Simulation summary

formula & space group & theory & volume scaling exponent of the magnetic moment & bulk modulus [GPa] \\
\hline
GdPt & Pnma & r²SCAN & 0.07 & 106 \\
HfCo$_4$Ag & F$\bar{4}$3m & r²SCAN & 0.92 & 175 \\
CuTi(PO4)2 & P21/m & r²SCAN & 0.04 & 38.7 \\
La4IrAsTe2 & P2/m & r²SCAN+rVV10 & 6.09 & 60.9 \\